Ba(NO3)Cl (Pnma) / r2SCAN shifted to the HSE06 gap / refractive index at 589 nm (along a) 1.84 / refractive index at 589 nm (along b) 1.83 / refractive index at 589 nm (along c) 1.65
Na3PmDy2Te6 (C2/m) / r2SCAN+rVV10 shifted to the HSE06 gap / refractive index at 589 nm (perpendicular to the ab plane) 2.76 / refractive index at 589 nm (along b) 3.08 / refractive index at 589 nm (along a) 3.08
Hg2SIBr (C2/m) / r2SCAN+rVV10 shifted to the HSE06 gap / refractive index at 589 nm (at 34° from c) 2.45 / refractive index at 589 nm (along b) 2.65 / refractive index at 589 nm (at 55° from a) 2.76
lithium aluminum selenide (Pna21) / r2SCAN shifted to the HSE06 gap / refractive index at 589 nm (along a) 2.25 / refractive index at 589 nm (along b) 2.24 / refractive index at 589 nm (along c) 2.26
La2WN4 (Fddd) / r2SCAN shifted to the HSE06 gap / refractive index at 589 nm (along a) 2.68 / refractive index at 589 nm (along b) 2.75 / refractive index at 589 nm (along c) 2.62
BaNd2ZnS5 (I4/mcm) / r2SCAN shifted to the HSE06 gap / refractive index at 589 nm (across c) 2.66 / refractive index at 589 nm (along c) 2.62
Sr3GeS4 (Pmm2) / r2SCAN+rVV10 shifted to the HSE06 gap / refractive index at 589 nm (along a) 2.93 / refractive index at 589 nm (along b) 2.60 / refractive index at 589 nm (along c) 2.34
NH4Sc(NH3)F4 (C2) / r2SCAN+rVV10 shifted to the HSE06 gap / refractive index at 589 nm (at 27° from a) 1.48 / refractive index at 589 nm (at 52° from c) 1.49 / refractive index at 589 nm (along b) 1.51
CuP2TeO8 (P21/m) / r2SCAN shifted to the HSE06 gap / refractive index at 589 nm (at 34° from a) 1.71 / refractive index at 589 nm (at 47° from c) 1.87 / refractive index at 589 nm (at 4° from b) 1.90
Co2ZnBaF8 (P-1) / r2SCAN+U shifted to the HSE06 gap / refractive index at 589 nm (at 48° from b) 1.51 / refractive index at 589 nm (at 43° from a) 1.54 / refractive index at 589 nm (at 29° from c) 1.55
TeAt3 (C2/m) / r2SCAN+rVV10 shifted to the HSE06 gap / refractive index at 589 nm (at 39° from a) 3.26 / refractive index at 589 nm (at 29° from c) 5.04 / refractive index at 589 nm (along b) 8.87
GdBrCl2 (C2/m) / r2SCAN+rVV10 shifted to the HSE06 gap / refractive index at 589 nm (at 11° from c) 1.74 / refractive index at 589 nm (at 31° from a) 1.77 / refractive index at 589 nm (along b) 1.79
UPb2KCl8 (P2/m) / r2SCAN+U shifted to the HSE06 gap / refractive index at 589 nm (at 44° from c) 1.88 / refractive index at 589 nm (at 44° from a) 1.93 / refractive index at 589 nm (along b) 1.94
ScAuCaTe3 (P21/m) / r2SCAN+rVV10 shifted to the HSE06 gap / refractive index at 589 nm (along b) 3.91 / refractive index at 589 nm (at 45° from c) 3.98 / refractive index at 589 nm (at 32° from a) 4.18
LaCaON (P4/mmm) / r2SCAN shifted to the HSE06 gap / refractive index at 589 nm (across c) 2.57 / refractive index at 589 nm (along c) 2.24
ordered Ga0.25Al0.75N (Pm) / r2SCAN shifted to the HSE06 gap / refractive index at 589 nm (along b) 2.07 / refractive index at 589 nm (along c) 2.08 / refractive index at 589 nm (along a) 2.11
In2RhV5 (P-4m2) / DFT-PBEsol (remark: doubtful: two programs disagree under PBEsol) / refractive index at 589 nm 3.185 / extinction coefficient at 589 nm 3.864 / extinction coefficient at 193 nm 1.969
CrMnGeO6 (P42nm) / r2SCAN+U shifted to the HSE06 gap / refractive index at 589 nm (across c) 2.90 / refractive index at 589 nm (along c) 3.02
ZrBi3Ag3S8 (R-3m) / r2SCAN shifted to the HSE06 gap + SOC / refractive index at 589 nm (across c) 5.24 / refractive index at 589 nm (along c) 4.28
Ni2BiK3O6 (C2/m) / r2SCAN+U shifted to the HSE06 gap / refractive index at 589 nm (perpendicular to the ab plane) 1.94 / refractive index at 589 nm (at 27° from a) 2.10 / refractive index at 589 nm (at 27° from b) 2.11
La2ZnTi2O8 (P-4m2) / r2SCAN shifted to the HSE06 gap / refractive index at 589 nm (across c) 2.14 / refractive index at 589 nm (along c) 2.16
C32H30Mn2N2O10 (P-1) / r2SCAN+rVV10 shifted to the HSE06 gap / refractive index at 589 nm (at 32° from b) 1.57 / refractive index at 589 nm (at 6° from a) 1.82 / refractive index at 589 nm (at 24° from c) 1.94
TaIn2RbCl8 (P2/m) / r2SCAN+rVV10 shifted to the HSE06 gap / refractive index at 589 nm (at 45° from c) 2.16 / refractive index at 589 nm (at 26° from a) 1.98 / refractive index at 589 nm (along b) 3.25
LiV2F10·2H2O (P1) / r2SCAN+U+rVV10 shifted to the HSE06 gap / refractive index at 589 nm (at 30° from a) 1.65 / refractive index at 589 nm (at 22° from b) 1.69 / refractive index at 589 nm (at 17° from c) 1.74